Computed values

MACE-MPA-0 (machine-learned potential) gives intermetallic NbPt3Al2 (space group No. 123) a bulk modulus of 207 GPa.